First-principles data

| formula | space group | method | cell volume V (Z = 4) [Å³] |
|---|---|---|---|
| K2Ni2O3F2 | C2/m | PBE+U | 618.5 |